1. BaZnPb (P63/mmc): r2SCAN meta-GGA unit-cell volume (6 atoms) 198.5 Å³
2. Al3NiTa2 (P63/mmc, hexagonal): r²SCAN+rVV10 unit cell volume 173.9 Å³, number of atoms in the cell 12